Calculated properties

With r2SCAN+rVV10, we obtain for Br6Cu2Np [P21/c] a volume of the conventional unit cell of 520.4 Å³, a number of atoms in the cell of 18 and a volume per atom of 28.91 Å³.
Calculations on rock-salt HfN [Fm-3m] with PBE yield a volume of the conventional unit cell (Z = 4) of 94.14 Å³ and a volume per atom of 11.77 Å³.